crystal; space group; functional; result
Mn₂Ni₅Co; P3m1, #156; SevenNet-l3i5 (machine-learned potential); "C44 82.60 GPa; VRH Poisson's ratio 0.349; aggregate compressional wave velocity VP 6.743 km/s; speed of sound (shear waves, polycrystal) 3.249 km/s; ΘD (elastic) 495.4 K"
Al₆BAs₇; R3m, #160; PET-OMat-S (machine-learned potential); "C44 36.83 GPa; VRH Poisson's ratio 0.259; Vickers hardness (empirical model) 6.196 GPa; aggregate compressional wave velocity VP 5.821 km/s; speed of sound (shear waves, polycrystal) 3.322 km/s; ΘD (elastic) 390.8 K"
Nb3Mn2Fe; P4/mmm; MACE-MPA-0 (machine-learned potential); "C44 64.48 GPa; VRH Poisson's ratio 0.342; aggregate compressional wave velocity VP 6.027 km/s; speed of sound (shear waves, polycrystal) 2.954 km/s; ΘD (elastic) 405.4 K"
Li₂ZnSnS₄; P4̄2c, #112; MACE-MPA-0 (machine-learned potential); "C44 31.26 GPa; VRH Poisson's ratio 0.283; aggregate compressional wave velocity VP 4.608 km/s; speed of sound (shear waves, polycrystal) 2.533 km/s; ΘD (elastic) 301.2 K"
Au₂CuIn; P4/mmm, #123; MACE-MPA-0 (machine-learned potential); "C44 21.78 GPa; VRH Poisson's ratio 0.423; aggregate compressional wave velocity VP 3.068 km/s; speed of sound (shear waves, polycrystal) 1.120 km/s; ΘD (elastic) 145.9 K"
CuTlGeS₄; I4̄, #82; PET-OMat-S (machine-learned potential); "C44 27.14 GPa; VRH Poisson's ratio 0.274; aggregate compressional wave velocity VP 3.481 km/s; speed of sound (shear waves, polycrystal) 1.944 km/s; ΘD (elastic) 223.8 K"
BaGeP₂; I4̄2d, #122; SOGGA11; "C44 19.43 GPa; VRH Poisson's ratio 0.281; aggregate compressional wave velocity VP 4.109 km/s; speed of sound (shear waves, polycrystal) 2.267 km/s; ΘD (elastic) 255.0 K"
AlMo3; Fm-3m; vdW-DF3-opt2; "C44 101.3 GPa; VRH Poisson's ratio 0.369; aggregate compressional wave velocity VP 5.998 km/s; speed of sound (shear waves, polycrystal) 2.733 km/s; ΘD (elastic) 369.3 K"